At the r²SCAN level, ZrPdPt2 (No. 123) shows a magnitude of C_Q(Pd) of 109 MHz and a highest Pd NQR frequency of 32.7 MHz. At the HSE06 level, Ce4U2O11 (No. 5) shows a calculated lowest direct bandgap of 0.36 eV.